Ti3Zn (Pm-3n) by DFT (r2SCAN) => maximum spin moment within an atomic sphere 0.37 Bohr magnetons
intermetallic GaSn2 (R-3m, rhombohedral) by DFT (r2SCAN) => CIELAB lightness L* 94, color coordinate a* -1, colour coordinate b* -1, C* value in CIELAB color space 2
intermetallic BaAl2 (P4/nmm, tetragonal) by DFT (r2SCAN) => shear modulus μ 19.3 GPa, Young modulus 46.5 GPa, Poisson's ratio ν 0.20, volumetric mass density 3.61 g/cm3, bulk modulus (K) 26.0 GPa, universal anisotropy index A^U 1.7
strontium copper oxide Sr2Cu2O5 (Pbam, orthorhombic) by DFT (r2SCAN) => formation energy per atom -1.77 eV atom⁻¹
AlB2N3 (I-4m2), at 12 GPa by PBE0-1/3 => calculated E_gap 6.05 eV
palladium germanide Pd3Ge4 (R-3m, rhombohedral) by DFT (r2SCAN) => formation energy per atom -0.23 eV atom⁻¹
TaTi3P2 (I4mm) by PET-OMat-S (machine-learned potential) => lowest zone-centre optic mode frequency (negative when imaginary) 114.2 cm⁻¹
yttrium zinc sulfide Y2ZnS4 (Pnma, orthorhombic), missing Zn atom (V_Zn) by r2SCAN with HSE06 band edges => ZPL energy for electron capture by the -1 charge state 2.28 eV, relaxation energy for electron capture in charge state -1 0.62 eV, average phonon energy for electron capture in charge state -1 25 meV, lower bound on the Huang–Rhys factor S for electron capture in charge state -1 25.0, classical barrier for electron capture by multiphonon emission at a center of charge -1 1.12 eV, PL peak position for radiative electron capture by the -1 charge state 1.66 eV
intermetallic CrNi2Ir (Pmm2, orthorhombic) by DFT (r2SCAN) => plasma frequency ωp 3.78 eV, RMS Fermi velocity 2.71 ×10⁵ m/s, λ × ρ0 10.1 ×10⁻¹⁶ Ω m², ωp,min 2.69 eV, maximum plasma energy ħω_p 4.72 eV, ρ0λ along the best axis 7.12 ×10⁻¹⁶ Ω m²
Si2Te3, neutral Si-on-Te antisite in a sheet, 30-atom cell by hybrid DFT (HSE06) => work function φ 4.73 eV
ZrTa5Nb4 (P4/mmm), (110) surface, 9.3 Å film by r2SCAN+SOC => near-Fermi-level density of states (DOS, window half-width ≈ 0.2 eV) 1.299 states/eV per atom
intermetallic SrAg2 (Imma, orthorhombic) by DFT (r2SCAN) => bulk modulus B 46 GPa
calcium palladium silicide CaPd4Si2 (P42/mnm, tetragonal) by r2SCAN with the coupling to phonons => electronic heat capacity coefficient γel (r2SCAN functional) 11.82 mJ/(mol K²)
cadmium indium neptunium chloride CdIn2NpCl8 (P2/m, monoclinic) by r2SCAN+U => mean atomic volume 32.0 Å^3/atom
intermetallic TiIrGa5 (P4/mmm, tetragonal) by DFT (r2SCAN) => mean Bader effective charge QB of Ti 1.24 e, mean Bader effective charge QB of Ir -1.42 e, mean Bader effective charge QB of Ga 0.04 e
InBa3Se4Br (I4/mcm, tetragonal) by r2SCAN+rVV10 => effective mass of electrons 0.47 m0
calcium gallium arsenide Ca5Ga2As6 (Pbam, orthorhombic) by DFT (r2SCAN) (remark: without LO-TO splitting) => highest phonon wavenumber at q = 0 (without LO–TO splitting) 272 cm⁻¹
intermetallic Sc4AuZn3 (P4/mmm, tetragonal) by DFT (r2SCAN) => shear modulus μ 48.5 GPa, Young modulus 123 GPa, Poisson's ratio ν 0.27, volumetric mass density 6.37 g/cm3, bulk modulus (K) 89.1 GPa, universal anisotropy index A^U 1.2
Na2CsBO3 (Pmmn, orthorhombic) by DFT (r2SCAN) => formation energy per atom -2.13 eV atom⁻¹
SnAl2GeP4 (Fmm2) by DFT (LDA) (remark: doubtful: it includes the strain energy of another functional's geometry) => formation energy per atom -0.17 eV atom⁻¹
Sc6Sb2Te3Se (C2/m, monoclinic) by DFT (r2SCAN) => electronic DOS at the Fermi energy 0.48 per eV per atom
potassium copper telluride KCu3Te2 (C2/m, monoclinic) by r2SCAN+SOC (remark: The undoped crystal's own electrons and holes change the coefficient by 10 μV/K or more up to 10¹⁸ per cm³ at 900 K, and the second set's often at heavier doping and lower temperature too. Those values hang on the gap, and on giving electrons and holes the same relaxation time. r2SCAN usually makes a gap too narrow. HSE06 gives these bands a gap of 1.28 eV) => S_undoped(600 K) with DOS scattering -643 μV K⁻¹
cesium lithium aluminum antimonide CsLiAlSb2 (C2/m, monoclinic) by hybrid DFT (HSE06) => calculated band gap with SOC 0.00 eV
lithium barium tin telluride Li2BaSnTe4 (I-42m, tetragonal) by hybrid DFT (HSE06) => calculated E_gap 1.22 eV